DFT results

Compound; Symmetry; Theory; E_f [eV/atom]
orthorhombic TiRu2; Cmcm, No. 63; r2SCAN meta-GGA; -0.51
orthorhombic Ag2Nb(S2)(P2S6); Pnma, No. 62; LAK; -0.54
tetragonal NdNiSb2; P4/nmm, No. 129; r2SCAN meta-GGA; -0.80
tetragonal Ba2ScMoO6; I4/mmm, No. 139; r2SCAN+U; -3.12